compound, space group, method, result
Cs2RbPdF6, I4/mmm, r²SCAN, unit cell volume (Z = 2) 406.6 Å³
SiPdGe, #129, MACE-MPA-0 (machine-learned potential), unit cell volume 100.4 Å³; number of atoms in the cell 6
Hf4RhZn, #123, HSE06, volume of the conventional unit cell (Z = 1) 116.1 Å³
CsBiO2, C2/c, r2SCAN+D3(BJ), cell volume V 380.5 Å³; number of atoms in the cell 16; volume per atom 23.78 Å³
hexagonal URe2, -, PBEsol, unit cell volume 210.7 Å³; number of formula units Z 4; volume per atom 17.56 Å³
Sn2TeSe6, #12, r2SCAN+D3(BJ), cell volume (18 atoms) 484.4 Å³
In2PAs, P3m1, r²SCAN, conventional cell volume 215.8 Å³; number of formula units Z 2
Ba3SnO, #194, r2SCAN+rVV10, unit cell volume 322.3 Å³; number of formula units Z 2